Ba3LaTa3O12 (R3m) was studied in r2SCAN, where its hole mass (in the ab plane) equals 4.2 m_e and its hole mass (along c) equals 5.0 m_e.

monoclinic CsLiBeCl4 (P2_1/m) was studied in r²SCAN+rVV10, where its hole mass (along b) equals 0.70 m_e and its hole mass (along a) equals 15 m_e.

Within r2SCAN, monoclinic AgTeO4 (P2_1/c) is found to have a hole mass (at 5° from the normal to the ab plane) of 2.1 m_e, a hole mass (along b) of 2.7 m_e and a hole mass (at 5° from a) of 13 m_e.

monoclinic Na2Mg(H2P2O7)2·4H2O (P2_1/m) was studied in r²SCAN+rVV10, where its hole mass (along b) equals 28 m_e.

triclinic C11H11N5O7 (P-1) was studied in r²SCAN+rVV10, where its hole mass (along a) equals 1.3 m_e.

tetragonal Li2TlI2Br (P-4m2) was studied in r²SCAN+rVV10, where its hole mass (in the ab plane) equals 0.78 m_e and its hole mass (along c) equals 28 m_e.

Within r2SCAN, trigonal CsCuTc2O8 (P-3) is found to have a hole mass (in the ab plane) of 3.9 m_e.

TlNbOCl4 (C2) was studied in r²SCAN+rVV10, where its hole mass (at 4° from c) equals 0.39 m_e, its hole mass (along b) equals 1.6 m_e and its hole mass (at 4° from the normal to the bc plane) equals 2.4 m_e.

tetragonal Ac3Pa2N5S2 (I4/mmm) was studied in r2SCAN, where its hole mass (in the ab plane) equals 0.52 m_e.

Within r²SCAN+U, triclinic BaCo4InO7 (P1) is found to have a hole mass (at 7° from b) of 3.0 m_e, a hole mass (at 21° from the normal to the bc plane) of 4.8 m_e and a hole mass (at 19° from the normal to the ab plane) of 7.8 m_e.

orthorhombic K2LiBi (Cmcm) was studied in r²SCAN+rVV10, where its hole mass (along a) equals 1.4 m_e, its hole mass (along c) equals 2.2 m_e and its hole mass (along b) equals 4.7 m_e.

BaSr2Bi2 (P-3m1) was studied in r²SCAN+rVV10, where its hole mass (in the ab plane) equals 2.4 m_e and its hole mass (along c) equals 0.27 m_e.